Calculated properties

* Pt₇Pb in Fm3̄m, No. 225: GFN1-xTB (tight binding) unit-cell volume 567.2 Å³, number of atoms in the cell 32, volume per atom 17.73 Å³
* VS in Pnma: r2SCAN unit-cell volume 108.0 Å³, number of atoms in the cell 8
* K2TeAt6 in I4/m: PBEsol unit-cell volume 776.1 Å³, number of formula units Z 2, volume per atom 43.12 Å³
* Ni₃Sb₂S₂ in C2/m, No. 12: r2SCAN unit-cell volume 485.8 Å³, number of formula units Z 4, volume per atom 17.35 Å³
* Ca2SrCl6 in P-62m: Hartree-Fock unit-cell volume (9 atoms) 238.5 Å³
* GeBi₃SbS₇ in P3m1, No. 156: rev-vdW-DF2 unit-cell volume (12 atoms) 297.6 Å³
* CrFeBr4 in Cm: vdW-DF2 unit-cell volume 339.4 Å³, number of formula units Z 2
* LaPtZn in Pnma, No. 62: r2SCAN unit-cell volume (12 atoms) 256.9 Å³
* AlP₃O₉ in P6̄c2, No. 188: r2SCAN unit-cell volume 338.8 Å³, number of formula units Z 2
* Nb2CoTa5 in Imm2: MACE-MPA-0 (machine-learned potential) unit-cell volume 276.5 Å³, number of formula units Z 2, volume per atom 17.28 Å³
* Cd₃ZnS₄ in P4̄3m, No. 215: PET-OMat-S (machine-learned potential) unit-cell volume 196.3 Å³, number of formula units Z 1
* K₄Nb₂S₁₁ in Pca2₁, No. 29: vdW-DF-cx unit-cell volume 1735 Å³, number of formula units Z 4
* CsVN₂ in Fd3̄m, No. 227: r2SCAN unit-cell volume (32 atoms) 577.9 Å³
* NiPd₂Zn in Fm3̄m, No. 225: WC unit-cell volume (16 atoms) 211.9 Å³
* GeC₃O₈ in C2, No. 5: MACE-MPA-0 (machine-learned potential) unit-cell volume (Z = 2) 225.9 Å³
* LuAsTe in Pnma, No. 62: r2SCAN unit-cell volume 290.2 Å³, number of atoms in the cell 12